First-principles data

Compound, Symmetry, System, Theory, Remark, Result
AuSbTeO6, P-31c, -, r2SCAN meta-GGA, -, Bader partial charge averaged over Au sites 0.74 e; Bader partial charge averaged over Sb sites 3.00 e; Bader partial charge averaged over Te sites 3.31 e; Bader partial charge averaged over O sites -1.18 e
amorphous Ni₅₇Si₈Zr₃₅, -, -, r2SCAN meta-GGA, a learned potential made the glass, harmonic specific heat at 100 K 0.227 J/g·K; harmonic specific heat at 150 K 0.289 J/g·K; harmonic specific heat at 200 K 0.319 J/g·K; harmonic specific heat at 250 K 0.335 J/g·K; harmonic specific heat at 300 K 0.345 J/g·K; harmonic specific heat at 400 K 0.355 J/g·K
P3 Sc1 Sr3, #14, scandium self-interstitial, DD-RSH-CAM, further charges may be stable, (+3/+2) thermodynamic transition level above the valence band edge 1.56 eV; (+3/+2) thermodynamic transition level below the conduction band edge 1.12 eV; (+2/+1) thermodynamic transition level above the valence band edge 2.13 eV; (+2/+1) thermodynamic transition level below the conduction band edge 0.55 eV
Cu15 Zn1, #123, -, r2SCAN meta-GGA, -, real dielectric function ε_1(633 nm) -11; ε″(633 nm) 7.2
Eu1 P1 Pd1, #194, "Eu_Pd–Pd_Eu double antisite, charge: 0", r2SCAN meta-GGA, -, formation energy of a close antisite pair 4.50 eV
Ag4 Au1 Ga4, #139, -, r2SCAN meta-GGA, -, reflectivity (450 nm) 78 %; reflectivity (550 nm) 78 %; reflectivity (633 nm) 79 %; reflectivity (650 nm) 80 %
Mn3 O6 Te1, #148, -, r2SCAN+U, -, Bader volume averaged over Mn sites 10.7 Å³; Bader volume averaged over Te sites 8.5 Å³; Bader volume averaged over O sites 13.6 Å³
Nd5Bi3, P63/mcm, (10-12) surface, r2SCAN+rVV10, -, work function φ 3.2 eV
Ir1 La3 Rh1, #12, -, r2SCAN meta-GGA, -, theoretical SOC-corrected band gap 0.00 eV
hcp Ag, P63/mmc, +1% biaxial strain in the (11-20) plane, DFT (PBEsol), -, lowest optical-branch frequency at the BZ center (negative for an imaginary mode) 63.08 1/cm
ordered Ga₀.₂₅Al₀.₇₅As, #215, -, r2SCAN+rVV10, -, maximum acousto-optic figure of merit M_2 for longitudinal waves 16.72 10⁻¹⁵ s³/kg; Brillouin figure (n⁷p²/ρv)_max 189 10⁻⁹ m² s/kg; pressure coefficient of the mean refractive index -11.98 10⁻³ per GPa; stress-optical constant C_max 16.22 per TPa
C₁₂H₁₂AgN₅O₅S, #2, -, r2SCAN+rVV10, -, principal component of the electric field gradient at the silver site 17.5 ×10²¹ V/m²; silver electric field gradient (EFG) asymmetry parameter 0.77; principal component of the electric field gradient at the sulfur site 15.2 ×10²¹ V/m²; sulfur electric field gradient (EFG) asymmetry parameter 0.53; absolute value of eQV_zz/h at the sulfur nucleus 25.4 MHz; highest S NQR frequency 13.3 MHz
As1 Mn3, #63, -, r2SCAN meta-GGA, -, net magnetic moment μ 0.0 Bohr magnetons per atom
MnSnSe4, C2/m, -, PBEsol+SOC, -, net magnetic moment μ 0.5 Bohr magnetons per atom
Ba1 Cu1 In1 Zn1, #160, -, r2SCAN+rVV10, -, "near-Fermi-level density of states (DOS, window half-width ≈ 0.2 eV) 0.678 states/eV per atom; ⟨v_F⟩ 4.356 10⁵ m/s"
orthorhombic Y₄C₅(010)/hexagonal BN(0001) junction, -, -, r2SCAN+rVV10, this method failed a lab check: work of separation, separation work 0.521 J m⁻²
Al1 Cl2 Se2 Y1, #13, -, r2SCAN meta-GGA, -, elastic shear modulus 7 GPa; E-modulus 18 GPa
Cu2Sb on AlGaN2(0001), -, -, r2SCAN meta-GGA, -, interfacial energy 1.42 J m⁻²
Ga2 Te3, #9, "vacant gallium site, 4a site at x = 0, y = 0.09, z = 0, growth conditions giving the lowest defect formation energy", r2SCAN+rVV10 with HSE06 band edges, -, "formation energy (charge 0, Fermi level at VBM) 1.39 eV; formation energy (charge -1, Fermi level at VBM) 1.42 eV; formation energy (charge -2, Fermi level at VBM) 2.57 eV; formation energy (charge -3, Fermi level at VBM) 3.29 eV"
perovskite BaZrS₃, #62, "substitutional vanadium impurity at the zirconium site, in the growth limit that most favours this defect", r2SCAN+rVV10 with HSE06 band edges, -, energy of defect formation with the Fermi level at the gap centre 0.86 eV
NaCaBr3, R-3, -, HSE06 hybrid DFT, -, theoretical VBM–CBM gap 5.9 eV
Ga2 In1 Ir3, #123, -, r2SCAN meta-GGA, -, ⟨ε_2^inter⟩ (800–2500 nm) 19
Co3 Hf2 V1, #166, -, r2SCAN meta-GGA, -, bare Drude plasma energy 3.81 eV; minimum unscreened ħω_p over polarizations 3.59 eV; lowest-energy plasmon 18.53 eV; solar absorptance of an opaque sample 39 %; light transmittance τ_v of a 10 nm layer 14 %; spectral width of the hyperbolic regime 0.00 eV
blue gold (AuIn₂), -, "biaxial ε_∥ = +1%, (110) plane", PBEsol+D3, -, lowest optical-branch frequency at the BZ center (negative for an imaginary mode) 119.6 1/cm
SrPd3P, C2/m, "Cd substituting for Pd (12-fold site), 1 in 18", MACE-MPA-0 (machine-learned potential), -, substitutional energy 0.9 eV
Y3RhPt2ZnIn2, Amm2, -, r2SCAN meta-GGA, -, principal component of the electric field gradient at the rhodium site -5.49 ×10²¹ V/m²; rhodium electric field gradient (EFG) asymmetry parameter 0.34; principal component of the electric field gradient at the zinc site 2.22 ×10²¹ V/m²; zinc electric field gradient (EFG) asymmetry parameter 0.29; absolute value of eQV_zz/h at the zinc nucleus 6.54 MHz; highest Zn NQR frequency 1.93 MHz
InAlP2, I-42d, V on In's site, r2SCAN with HSE06 band edges, -, "ZPL for capture of a valence-band hole (initial charge state -1) 1.91 eV; E_rel (h⁺ capture at q = -1) 0.18 eV; average phonon energy for hole capture in charge state -1 32 meV; HR factor S, lower limit (h⁺ capture, charge state -1) 5.7; classical barrier for nonradiative hole capture in charge state -1 4.02 eV; PL peak position for radiative hole capture by the -1 charge state 1.72 eV"
Cs2 F6 K1 Ti1, #71, -, r2SCAN+U, -, number of 2p electrons per fluorine atom in filled states 5.7; normalized first moment of the occupied F 2p projected density of states about the VBM -5.52 eV
MnTa3Te8, R3m, -, r2SCAN+rVV10, -, first-neighbor distance r(Mn–Te) 2.68 Å; first-neighbor distance r(Ta–Te) 2.80 Å
"amorphous Si–H (76 at.% Si and 24 at.% H, 2.240 g/cm3)", -, -, r2SCAN+rVV10, a learned potential made the glass, harmonic specific heat at 500 K 0.955 J/g·K; harmonic specific heat at 600 K 0.995 J/g·K
Fe2 Hf2 Mn2 Si5, #72, "double counting: fixed, kelvin: 600", PBEsol+DMFT at 600 K with a fixed double counting, -, "percentage of magnetic-ion-derived states at the poorer edge of the DMFT gap E_g, reported as 0 if E_g is zero or set by a wide band 0.00 %"
Cd1 Ge1 La2 O6, #148, -, r2SCAN shifted to the HSE06 gap, -, refractive index perpendicular to the c axis at 589 nm 2.13; refractive index n in the crystallographic c direction at λ = 589 nm 2.06